First-principles data

Calculations on monoclinic InSeO3F (space group P2_1/m, no. 11) with SevenNet-l3i5 (machine-learned potential) yield a unit-cell volume (12 atoms) of 189.3 Å³. With LDA, we obtain for tetragonal InZnCo2Ir2Hf2 (space group P-4m2, no. 115) (remark: doubtful: it relaxed to a cell whose proportions differ from the given one's by over 8%) a unit cell volume of 116.8 Å³ and a number of atoms in the cell of 8. With MACE-MPA-0 (machine-learned potential), we obtain for tetragonal WZrTe8 (space group P422, no. 89) a volume of the conventional unit cell (Z = 1) of 302.1 Å³. Calculations on perovskite lutetium chromite with PET-OMat-S (machine-learned potential) (remark: not the ground state) yield a conventional cell volume of 219.1 Å³ and a number of formula units Z of 4. With PBEsol, we obtain for CuAl3P2Se2 (space group P-4m2) a unit-cell volume of 167.1 Å³ and a number of atoms in the cell of 8. Calculations on orthorhombic AlFe2Sc2 (space group Immm, no. 71) with PET-OMat-S (machine-learned potential) yield a unit cell volume of 162.4 Å³ and a number of atoms in the cell of 10. Calculations on rock-salt HfC (space group Fm-3m) with PBE yield a unit-cell volume (8 atoms) of 98.61 Å³ and a volume per atom of 12.33 Å³. Calculations on hexagonal Ge3P4 (space group P6_3/m, no. 176) with PET-MAD-S 1.6 (machine-learned potential) yield a volume of the conventional unit cell (14 atoms) of 332.8 Å³.